r²SCAN+rVV10 shifted to the HSE06 gap run on C8H14CaN4O8S2 in P-1 finished: refractive index at long wavelengths = 1.81, electronic permittivity = 3.27, refractive index at 589 nm = 1.86, birefringence at long wavelengths = 0.385, birefringence at 589 nm = 0.435, Abbe number = 20
r²SCAN shifted to the HSE06 gap run on AcH(CN2) in Cmcm finished: refractive index at long wavelengths = 2.06, electronic permittivity = 4.25, refractive index at 589 nm = 2.12, birefringence at long wavelengths = 0.400, birefringence at 589 nm = 0.438, Abbe number = 28
r²SCAN+rVV10 shifted to the HSE06 gap run on C10H10N2 in Fdd2 finished: refractive index at long wavelengths = 1.84, electronic permittivity = 3.38, refractive index at 589 nm = 1.91, birefringence at long wavelengths = 0.557, birefringence at 589 nm = 0.660, Abbe number = 16
r²SCAN shifted to the HSE06 gap run on Li3MgCO7P in P2_1 finished: refractive index at long wavelengths = 1.57, electronic permittivity = 2.46, refractive index at 589 nm = 1.58, birefringence at long wavelengths = 0.083, birefringence at 589 nm = 0.087, Abbe number = 76
r²SCAN shifted to the HSE06 gap run on PaFr2F6 in P-3m1 finished: refractive index at long wavelengths = 1.56, electronic permittivity = 2.42, refractive index at 589 nm = 1.57, birefringence at long wavelengths = 0.019, birefringence at 589 nm = 0.018, Abbe number = 60
r²SCAN+rVV10 shifted to the HSE06 gap run on BaLiRb2Cl5 in Cmc2_1 finished: refractive index at long wavelengths = 1.68, electronic permittivity = 2.82, refractive index at 589 nm = 1.70, birefringence at long wavelengths = 0.008, birefringence at 589 nm = 0.009, Abbe number = 48
r²SCAN shifted to the HSE06 gap run on BaUO6PF in P2_1/c finished: refractive index at long wavelengths = 1.75, electronic permittivity = 3.07, refractive index at 589 nm = 1.78, birefringence at long wavelengths = 0.077, birefringence at 589 nm = 0.072, Abbe number = 36
r²SCAN shifted to the HSE06 gap run on Sr2Rh3O8 in C2/m finished: refractive index at long wavelengths = 2.84, electronic permittivity = 8.05, refractive index at 589 nm = 2.37, birefringence at long wavelengths = 1.032, birefringence at 589 nm = 1.445, onset of direct absorption at 1 per μm = 1.66 eV